1. HfIn<sub>2</sub>S<sub>3</sub> in P2<sub>1</sub>/m, monoclinic: r²SCAN+rVV10 reflectance (450 nm) 38 %, reflectance (550 nm) 41 %, reflectance (633 nm) 39 %, reflectance (650 nm) 39 %
2. MnCaSr<sub>3</sub>O<sub>6</sub> in R-3c, rhombohedral, (01-12)-oriented surface, top layer a half-occupied layer of SrCa, then O: r²SCAN+U empty surface states below conduction bottom 1.00 eV, tensile surface stress averaged over directions 0.7 N/m
3. C9H16N2O3 in P-1: r²SCAN+rVV10 volume 8 Å³ per atom
4. YCoSi2 in P21/m: r²SCAN net magnetic moment 0.2 μB per atom